DFT results

- Ba₂RuN₂ (I4/mmm): r2SCANh calculated band gap 0.5 eV